TaW2Pb (space group Ama2) was studied in PBEsol, where its unit-cell volume equals 279.6 Å³ and its number of atoms in the cell equals 16.

Within LDA, Ni3GeTe2 (space group P63/mmc) is found to have a unit-cell volume of 207.6 Å³ and a number of atoms in the cell of 12.

sodium iodide (space group Fm-3m) was studied in PBE, where its unit-cell volume equals 278.9 Å³ and its number of formula units Z equals 4.

Within MACE-MPA-0 (machine-learned potential), La2Pd2Au3 (space group C2/m) is found to have a unit-cell volume of 310.7 Å³ and a number of atoms in the cell of 14.

Ra(N3)F (space group P4/nmm) was studied in HSE06, where its unit-cell volume (Z = 2) equals 182.1 Å³.

beta-HGaO2 (space group Pmn21) was studied in PBEsol, where its unit-cell volume equals 62.53 Å³, its number of atoms in the cell equals 8 and its volume per atom equals 7.816 Å³.

Sc4AsO4 (space group I4/m) was studied in r²SCAN, where its unit-cell volume (18 atoms) equals 244.1 Å³.

Within r2SCAN+rVV10, kesterite-type Ag2ZnGeSe4 is found to have a unit-cell volume (Z = 2) of 390.6 Å³.

Ni2BC (space group P-1) was studied in PET-OMat-S (machine-learned potential), where its unit-cell volume (8 atoms) equals 68.73 Å³.

Within HISS, Ti2B (space group C2/m) is found to have a unit-cell volume (12 atoms) of 152.6 Å³ and a volume per atom of 12.72 Å³.

InGaScAlO6 (space group Cm) was studied in BLYP, where its unit-cell volume (Z = 2) equals 252.7 Å³ and its volume per atom equals 12.63 Å³.

infinite-layer CaCoO2 (space group P4/mmm) was studied in PET-OMat-S (machine-learned potential), where its unit-cell volume (Z = 1) equals 49.37 Å³.